DFT results

compound  space group  functional  remark  result
SrSe3  P-421m, no. 113  PBEsol  -  conventional cell volume 197.8 Å³; number of formula units Z 2
RbAlBiH  P3m1  HSE06  -  conventional cell volume 113.4 Å³; number of atoms in the cell 4
TaPO2N2  C2/c, no. 15  r2SCAN+rVV10  -  conventional cell volume 242.4 Å³; number of atoms in the cell 24; volume per atom 10.10 Å³
CaMgTi2O6  P21/m, no. 11  r²SCAN  -  conventional cell volume (Z = 2) 211.0 Å³
TiSi3C4  P-4m2  GFN1-xTB (tight binding)  -  conventional cell volume 90.53 Å³; number of formula units Z 1
ZrCu2Ni2In  P-4m2, no. 115  r²SCAN  -  conventional cell volume (12 atoms) 167.9 Å³
TaPtS4  P2/m, no. 10  r2SCAN+D3(BJ)  -  conventional cell volume 119.2 Å³; number of atoms in the cell 6
SnSi3Ge4  P-43m  PET-OMAD-S (machine-learned potential)  -  conventional cell volume 182.9 Å³; number of formula units Z 1; volume per atom 22.86 Å³
ThP2N4  C2  r²SCAN  -  conventional cell volume (28 atoms) 342.2 Å³; volume per atom 12.22 Å³
IrRhPt4Al8  P2/m, no. 10  optPBE-vdW  -  conventional cell volume 218.1 Å³; number of formula units Z 1
CaMo2O7  P21, no. 4  HSE06  -  conventional cell volume 380.6 Å³; number of formula units Z 2
Ga6AsP4Sb  P1, no. 1  MACE-MPA-0 (machine-learned potential)  -  conventional cell volume 269.8 Å³; number of formula units Z 1; volume per atom 22.48 Å³
tetragonal TlInSe2  -  PBEsol  -  conventional cell volume (Z = 4) 434.4 Å³
ScFeRhSi2  I-4m2  r²SCAN  -  conventional cell volume 147.8 Å³; number of formula units Z 2
orthorhombic CrI2  -  LDA  doubtful: it relaxed to a cell whose proportions differ from the given one's by over 8%  conventional cell volume (12 atoms) 355.9 Å³
Cu2SnF6  C2/m, no. 12  r²SCAN  -  conventional cell volume 239.9 Å³; number of atoms in the cell 18